## CoRhSnZr (F-43m)
r2SCAN meta-GGA results
abs(m_spin) on Co (SOC): 1.68 Bohr magnetons
abs(m_spin) on Rh (SOC): 0.38 Bohr magnetons
total spin moment M_spin with spin–orbit coupling (SOC): 2.00 μB per formula unit

## TaTiZn4 (Pmmm)
r2SCAN meta-GGA results
abs(m_spin) on Ti (SOC): 0.43 Bohr magnetons

## CrMg14Sb (P-6m2)
r2SCAN meta-GGA results
abs(m_spin) on Cr (SOC): 4.09 Bohr magnetons

## Cu2AuF6 (C2/c)
r2SCAN meta-GGA results
abs(m_spin) on Cu (SOC): 0.69 Bohr magnetons
abs(m_spin) on Au (SOC): 0.49 Bohr magnetons

## NaTlMnCl5 (C2/c)
r2SCAN+U+rVV10 results
abs(m_spin) on Mn (SOC): 3.72 Bohr magnetons
total spin moment M_spin with spin–orbit coupling (SOC): 4.00 μB per formula unit

## AmBaO4V (I4mm)
r2SCAN+U results
abs(m_spin) on Am (SOC): 5.55 Bohr magnetons
abs(m_spin) on V (SOC): 1.33 Bohr magnetons
total spin moment M_spin with spin–orbit coupling (SOC): 7.84 μB per formula unit

## Br8InNa2Pu (P2/m)
r2SCAN+rVV10 results
abs(m_spin) on Pu (SOC): 4.61 Bohr magnetons

## CuIn2MnTe4 (I-42m)
r2SCAN+rVV10 results
abs(m_spin) on Mn (SOC): 4.21 Bohr magnetons
total spin moment M_spin with spin–orbit coupling (SOC): 4.36 μB per formula unit

## FrCm2F8 (C2/m)
r2SCAN meta-GGA results
Cm-site μ_spin magnitude (incl. SO coupling): 5.82 Bohr magnetons
total spin moment M_spin with spin–orbit coupling (SOC): 12.63 μB per formula unit

## Au2Si2U (P4/nmm)
r2SCAN meta-GGA results
abs(m_spin) on U (SOC): 2.50 Bohr magnetons

## MnSnVF6 (P-31c)
r2SCAN+U results
abs(m_spin) on Mn (SOC): 4.27 Bohr magnetons
abs(m_spin) on V (SOC): 2.28 Bohr magnetons
total spin moment M_spin with spin–orbit coupling (SOC): 2.00 μB per formula unit

## MnSr2Te3 (Pnma)
r2SCAN+rVV10 results
abs(m_spin) on Mn (SOC): 4.26 Bohr magnetons